Simulation summary

monoclinic Ca2LaNbO6 in Pc, monoclinic, La-on-Ca antisite defect, site 2a at 0 0.19 0; r2SCAN with HSE06 band edges (remark: further charges may be stable); zero phonon line (hole capture at charge 0) 4.22 eV; relaxation energy (hole capture at charge 0) 0.94 eV; mean phonon energy (hole capture at charge 0) 71 meV; lower bound on the Huang Rhys factor (hole capture at charge 0) 13.2; classical barrier to nonradiative capture (hole capture at charge 0) 2.87 eV; emission peak if radiative (hole capture at charge 0) 3.28 eV
triclinic Hf3Lu4O12 in P-1, triclinic, Cl substituting for O, site 2i at 0.41 0.58 0.18; r2SCAN with HSE06 band edges (remark: further charges may be stable); zero phonon line (hole capture at charge 0) 5.08 eV; relaxation energy (hole capture at charge 0) 1.25 eV; mean phonon energy (hole capture at charge 0) 51 meV; lower bound on the Huang Rhys factor (hole capture at charge 0) 24.7; classical barrier to nonradiative capture (hole capture at charge 0) 2.93 eV; emission peak if radiative (hole capture at charge 0) 3.83 eV
trigonal SZn in P3m1, trigonal, S-site vacancy, site 1a at 0 0 0.34; r2SCAN with HSE06 band edges (remark: further charges may be stable); zero phonon line (hole capture at charge +1) 2.06 eV; relaxation energy (hole capture at charge +1) 1.11 eV; mean phonon energy (hole capture at charge +1) 18 meV; lower bound on the Huang Rhys factor (hole capture at charge +1) 60.2; classical barrier to nonradiative capture (hole capture at charge +1) 0.20 eV; emission peak if radiative (hole capture at charge +1) 0.95 eV
Sr2AlNbO6 in Fm-3m, F on O's site; r2SCAN with HSE06 band edges (remark: further charges may be stable); zero phonon line (hole capture at charge 0) 3.70 eV; relaxation energy (hole capture at charge 0) 0.96 eV; mean phonon energy (hole capture at charge 0) 83 meV; lower bound on the Huang Rhys factor (hole capture at charge 0) 11.6; classical barrier to nonradiative capture (hole capture at charge 0) 1.95 eV; emission peak if radiative (hole capture at charge 0) 2.74 eV